* KLiSi2O5 (P21): r2SCAN cell volume V (Z = 2) 235.3 Å³, volume per atom 13.07 Å³
* Ba10CaLa (I4/mmm): PBEsol unit cell volume 1287 Å³, number of formula units Z 2, volume per atom 53.63 Å³
* ScTi3C4 (R-3m): r2SCAN volume of the unit cell (hexagonal axes, Z = 3) 257.0 Å³
* Pb2ZnO2I2 (C2/m): BEEF-vdW unit cell volume (Z = 2) 371.2 Å³
* HfNbMo2N4 (P2/m): r2SCAN unit cell volume (8 atoms) 85.13 Å³
* Zr2MoGe2 (P4/mbm): PBEsol volume of the unit cell 174.2 Å³, number of formula units Z 2
* Ag4SSe (Amm2): PBE unit cell volume (12 atoms) 284.0 Å³
* W3Cu2Al4 (C222): EAM (force field) cell volume V (Z = 2) 290.6 Å³, volume per atom 16.14 Å³
* K2RbIrH6 (Fm-3m): r2SCAN volume of the unit cell 613.3 Å³, number of atoms in the cell 40
* TmY2O3BrCl2 (P-3m1): r2SCAN+D4 volume of the conventional unit cell (18 atoms) 353.0 Å³, volume per atom 19.61 Å³
* TaSbO5 (Cmcm): PBEsol unit-cell volume 515.6 Å³, number of formula units Z 4
* WMo2Ru3 (P-6m2): PBEsol cell volume V 86.37 Å³, number of atoms in the cell 6, volume per atom 14.40 Å³